DFT results

PET-OMat-S (machine-learned potential) run on RuSi2 (ruthenium silicide) (P4/mmm, #123) finished: volume of the unit cell = 43.61 Å³, number of formula units Z = 1
GGA-PBE run on FeBiAsS (P4/nmm) finished: volume of the unit cell (Z = 2) = 171.5 Å³
r2SCANh run on L21 TiRu2Si finished: volume of the unit cell = 209.8 Å³, number of formula units Z = 4, volume per atom = 13.11 Å³
GGA-PBEsol run on Cd10S2Te3Se5 (Pm, #6) finished: volume of the unit cell (20 atoms) = 584.3 Å³, volume per atom = 29.21 Å³